{"formula": "Zn2MgBa6", "sg": "Immm", "xc": "r²SCAN", "Js [T]": 0.015, "spin polarization at EF [%]": -7}
{"formula": "Zn2Rh4NiGe", "sg": "P4/mmm", "xc": "r²SCAN", "Js [T]": 0.25, "spin polarization at EF [%]": -33}
{"formula": "CoFeHf2", "sg": "P4/mmm", "xc": "r²SCAN", "Js [T]": 0.22, "spin polarization at EF [%]": 53}
{"formula": "MgSc3O", "sg": "Pm", "xc": "r²SCAN", "Js [T]": 0.032, "spin polarization at EF [%]": 8}
{"formula": "Be23Ti6", "sg": "Fm-3m", "xc": "r²SCAN", "Js [T]": 0.11, "spin polarization at EF [%]": 43}
{"formula": "Cu2VHfGe4", "sg": "P4mm", "xc": "r²SCAN", "Js [T]": 0.007, "spin polarization at EF [%]": -10}
{"formula": "Mn3NaI8", "sg": "R-3m", "xc": "r2SCAN+U+rVV10", "Js [T]": 0.40, "spin polarization at EF [%]": 100}
{"formula": "Eu3V2O8", "sg": "C2", "xc": "r²SCAN", "Js [T]": 1.38}
{"formula": "CrIn2TlBr6", "sg": "P21/c", "xc": "r2SCAN+U+rVV10", "Js [T]": 0.11}
{"formula": "AgMg4Y5", "sg": "P4/mmm", "xc": "r²SCAN", "Js [T]": 0.010, "spin polarization at EF [%]": -1}
{"formula": "V2O9P2", "sg": "Pnma", "xc": "r2SCAN+U", "Js [T]": 0.14}
{"formula": "RuFe4W", "sg": "F-43m", "xc": "r²SCAN", "Js [T]": 1.54, "spin polarization at EF [%]": -51}